r2SCAN0 predicts that MnBi11F36 [C2] has a cell volume of 1227 Å³, a number of formula units Z of 2 and a volume per atom of 12.78 Å³.
AM05 gives FeCaSi2O6 [C2/c] a cell volume (40 atoms) of 444.8 Å³.
LDA predicts that Hf2AgNi [Amm2] has a cell volume (8 atoms) of 135.6 Å³.
r2SCAN+rVV10 gives InSbTe2 [P21/m] a cell volume (8 atoms) of 250.8 Å³ and a volume per atom of 31.34 Å³.
PBEsol gives ZnCdMg2O4 [Cm] a cell volume of 205.4 Å³ and a number of formula units Z of 2.
r2SCAN+rVV10 predicts that ZrCu2Br6 [R-3] has a cell volume (hexagonal axes, 27 atoms) of 723.3 Å³.
optB88-vdW gives LiRb2Sb [F-43m] a cell volume (16 atoms) of 539.6 Å³.
TM gives InAg2Mg [Fm-3m] a cell volume (16 atoms) of 292.1 Å³.
LDA gives Na2HgSiSe4 [I-42m] a cell volume (16 atoms) of 427.4 Å³.
PET-OMATPES (a learned potential that was trained on r2SCAN), at its own relaxed structure and not DFT's predicts that cubic lanthanum sesquioxide [Ia-3] has a cell volume of 1466 Å³ and a number of formula units Z of 16.
MACE-MPA-0 (machine-learned potential) predicts that CdLaMg4 [P4/mmm] has a cell volume of 152.7 Å³ and a number of formula units Z of 1.
r2SCAN+rVV10 predicts that chalcopyrite lithium indium ditelluride has a cell volume of 524.5 Å³ and a number of atoms in the cell of 16.
PET-OMat-S+D3(BJ) (machine-learned potential) gives CsRbSn2Br6 [P4/mmm] a cell volume (20 atoms) of 784.1 Å³.
MACE-MPA-0 (machine-learned potential) predicts that GaPt2Sc3 [P4/mmm] has a cell volume of 109.6 Å³ and a number of formula units Z of 1.
PBEsol gives Sm2CN2O2 [P-3m1] a cell volume of 101.6 Å³ and a number of atoms in the cell of 7.
PW91 gives Ga2Y [P6/mmm] a cell volume (Z = 1) of 63.70 Å³ and a volume per atom of 21.23 Å³.